At the r2SCAN level, CoTiVS4 (Cm) shows a mass density of 4.14 g cm⁻³, a formation energy with respect to competing phases of 8 meV/atom and an E_coh of 4.89 eV per atom.

According to r2SCAN, PdGeF8 (C2) has a mass density of 4.69 g cm⁻³ and an E_coh of 3.42 eV per atom.

According to r2SCAN+rVV10, Ta4NbC3Sb (P-3m1) has a mass density of 12.25 g cm⁻³, a formation energy with respect to competing phases of 45 meV/atom, an E_coh of 7.96 eV per atom and an electronic density of states at the Fermi level N(EF) of 0.36 per eV per atom.

At the r2SCAN+rVV10 level, CsTaS3 (Pnma) shows a mass density of 4.73 g cm⁻³, a formation energy with respect to competing phases of -49 meV/atom and an E_coh of 5.04 eV per atom.